Crystal  Space group  Functional  Bandwidth of hyperbolic dispersion [eV]  Interband ε2 averaged over 800–2500 nm
Ag4Zn4Al  I4/mmm  DFT-r2SCAN  0.00  42
Y2Cu7Al  P-4m2  DFT-r2SCAN  0.00  44
LiLaMg11  C2/m  DFT-r2SCAN  0.00  58
Y3Rh4Ge4  Immm  DFT-r2SCAN  0.00  40
Ba3ScZn4  P4/mmm  DFT-r2SCAN  0.00  33
Rh5PtGa4  P4/mmm  DFT-r2SCAN  0.00  38
Ca2NiIr3As4  P-4m2  DFT-r2SCAN  0.00  37
Ca8Ag2Bi  C2/m  DFT-r2SCAN  0.00  33
Hf2ZrSb  Cmcm  DFT-r2SCAN  0.00  32
Nb4MoRh  P2/m  DFT-r2SCAN  0.00  73
AgTe2Se3  I4/mmm  r2SCAN+rVV10  0.43  61
Ta7Mo  R-3m  DFT-r2SCAN  0.00  38
Au3GaSi  Cmcm  DFT-r2SCAN  0.00  23
BaPt3Al2  P6/mmm  DFT-r2SCAN  0.00  37
La4GaSe2S  P2/m  r2SCAN+rVV10  0.00  19
BaCoSi2  R-3m  DFT-r2SCAN  0.00  28